DFT results

At the r2SCAN+rVV10 level, Tl3NdAc2Te6 (C2/m) shows an atomic volume of 38.4 Å3/atom.

At the r2SCAN+rVV10 level, V2CSe2 (#164) shows an imaginary part of the dielectric constant due to interband transitions at 3 eV of 15 and an imaginary part of the dielectric constant due to interband transitions at 5 eV of 7.0.

At the DFT-r2SCAN level, GaLu2 (#139) shows a resistivity ρ at 300 K of 38.5 uOhm cm.

According to DFT-HSE06, TiNi4Ga (C2/m) (remark: doubtful: the average over energy may be far from the value at the Fermi level itself, and can even change the other way) has a D(E) averaged from about 0.4 eV below to about 0.4 eV above EF of 0.390 states/eV per atom.